First-principles data

Ge<sub>4</sub>SeS<sub>3</sub> in No. 2, gap: HSE06, wavelength: 589, thickness: 500 by r²SCAN+rVV10 with independent particles and HSE06's gap, at long wavelengths -> independent-particle refractive index in the long-wavelength limit 3.306, static birefringence Δn (IPA) 0.055